formula & space group & method & elastic Debye temperature [K] \\
\hline
Ti3Rh2Ag & P4/mmm & PBEsol & 311.6 \\
CaMg2Sb2 & C2/m & PBEsol & 286.6 \\
Pb4CdS2Se3 & R-3m & PBEsol & 202.3 \\
Be4CdZn3Se8 & P3m1 & PBEsol & 313.4 \\
TiPdZn2 & Pmmn & PBEsol & 355.0 \\
Sr2CaMoO6 & C2/m & HISS & 466.6 \\
RbK2I3 & P-3m1 & PBEsol & 123.0 \\
CsAlBiH & P3m1 & PBEsol & 178.0 \\
Hf3VN & Cmcm & r2SCAN & 314.7 \\
Ba2Cd2O2SeTe & P3m1 & PBEsol & 207.1 \\
NbSi4C5 & Imm2 & r2SCAN & 857.1 \\
CsKMgPb & Amm2 & r2SCAN & 109.2 \\
BeNa2SnS4 & I-4 & PBEsol & 248.4 \\
In5As3Sb2 & Imm2 & PBEsol & 217.9 \\
V2MoPd & P4/mmm & PBEsol & 394.6 \\
Ag3TaS3Te & R3m & PBEsol & 173.0 \\
ScGa4N5 & I-4m2 & PBEsol & 537.4 \\
CsRb2NbSe3Te & Cm & MACE-MPA-0 (machine-learned potential) & 128.8 \\
Ti2GaO & R3m & PBEsol & 512.4 \\
Pd2In & C2/m & r2SCAN & 279.4 \\
SiC3O8 & C2 & r2SCAN & 743.5 \\
MgScAg2 & P4/mmm & r2SCAN & 278.5 \\
TiSi3O8 & C2/m & r2SCAN & 1070 \\
BaCaO2 & P63/mmc & LDA & 431.5 \\